Calculated properties

orthorhombic Fe5Ir [Cmmm]
functional: r2SCAN
site moments (Ir): 0.77 μB

Fe2RhSi [P4mm]
functional: r2SCAN
site moments (Rh): 0.30 μB
site moments (Si): -0.06 μB

FeSn4 [I4/mmm]
functional: r2SCAN
site moments (Fe): 2.20 μB
site moments (Sn): -0.04 μB

monoclinic Sr2LuIrO6 [P21/c]
functional: r2SCAN
site moments (Ir): 0.85 μB

trigonal MnRhTiO6 [P-31c]
functional: r²SCAN+U
site moments (Mn): 2.72 μB
site moments (Rh): -0.43 μB
site moments (Ti): 0.06 μB
site moments (O): -0.11 μB

Ni5RuZn4 [P4/mmm]
functional: r2SCAN
site moments (Ru): 0.31 μB

YZr3Fe8 [R3m]
functional: r2SCAN
site moments (Y): -0.46 μB

triclinic C6H22CuN4O8 [P-1]
functional: r²SCAN+rVV10
site moments (Cu): 0.64 μB

KMgMoCl6 [P-31c]
functional: r²SCAN+U+rVV10
site moments (Mo): 2.16 μB

monoclinic K3Sr2PdO6 [C2/m]
functional: r2SCAN
site moments (Pd): 0.31 μB

MoCr2MnAl2 [P4mm]
functional: r2SCAN
site moments (Mo): -0.83 μB
site moments (Mn): 2.68 μB

monoclinic La2CuRhO6 [P21/c]
functional: r2SCAN
site moments (Cu): 0.79 μB
site moments (Rh): 0.37 μB

monoclinic Na2CoV2O4F6·2H2O [P21/c]
functional: r²SCAN+U
site moments (Co): 2.61 μB

rhombohedral Am3CmZr4O14 [R-3m]
functional: r2SCAN
site moments (Am): 5.41 μB
site moments (Cm): -6.37 μB

tetragonal ScFePt6 [P4/mmm]
functional: r2SCAN
site moments (Fe): 3.64 μB

rhombohedral K4BiPu3Se8 [R-3m]
functional: r²SCAN+rVV10
site moments (Pu): 4.85 μB

hexagonal Ti6VTe2 [P-62m]
functional: r2SCAN
site moments (V): 0.87 μB

triclinic Li3FeV(P2O7)2 [P1]
functional: r²SCAN+U
site moments (Fe): 3.41 μB
site moments (V): 1.56 μB

tetragonal LaScMg2 [P4/mmm]
functional: r2SCAN
site moments (La): 0.17 μB
site moments (Sc): -0.19 μB

monoclinic Tl3U2PuSe6 [C2/m]
functional: r²SCAN+rVV10
site moments (U): 2.56 μB
site moments (Pu): 4.98 μB

rhombohedral Eu6OsO12 [R-3]
functional: r2SCAN
site moments (Eu): 5.97 μB
site moments (Os): 0.90 μB

orthorhombic FePd6Cu5 [Cmmm]
functional: r2SCAN
site moments (Fe): 3.55 μB

TlAg6F12 [R-3]
functional: r2SCAN
site moments (Ag): 0.32 μB

rhombohedral La2Ni15Cu2 [R-3m]
functional: r2SCAN
site moments (La): -0.10 μB

monoclinic Tl3CrF6 [P21/c]
functional: r²SCAN+U
site moments (Cr): 2.41 μB

tetragonal K2BaUF8 [I-4m2]
functional: r²SCAN+U
site moments (U): 1.71 μB

trigonal AcScNpO6 [P-31c]
functional: r²SCAN+U
site moments (Np): 1.05 μB
site moments (O): -0.05 μB

triclinic Ac4Co3FeO12 [P-1]
functional: r²SCAN+U
site moments (Fe): 3.86 μB

monoclinic K5AmTaP4 [Cc]
functional: r²SCAN+rVV10
site moments (Am): 6.49 μB
site moments (Ta): 0.05 μB

(NH4)2VOF4·H2O [P21/c]
functional: r²SCAN+U+rVV10
site moments (V): 0.73 μB

trigonal HfTi3Zn8 [P3m1]
functional: r2SCAN
site moments (Hf): 0.42 μB

double perovskite Sr2MnUO6
functional: r²SCAN+U
site moments (Mn): 4.20 μB
site moments (U): 0.19 μB